YRhB2O6 (space group #15) was studied in r2SCAN, where its unit cell volume equals 367.6 Å³, its number of atoms in the cell equals 40 and its volume per atom equals 9.190 Å³.
Within PET-OMat-S (machine-learned potential), Sr3Al2As4 (space group #12) is found to have a unit cell volume (Z = 2) of 493.3 Å³.